With DFT (r2SCAN), we obtain for Sr2ScGaS5 (Cmc21) a nearest neighbours (Ga–S) of 2.22 Å, a nearest neighbours (Sc–S) of 2.47 Å and a nearest neighbours (Sr–S) of 2.97 Å.

With DFT (r2SCAN), we obtain for K3Y3TcO8 (R-3m) a nearest neighbours (Tc–O) of 2.08 Å, a nearest neighbours (Y–O) of 2.25 Å and a nearest neighbours (K–O) of 2.76 Å.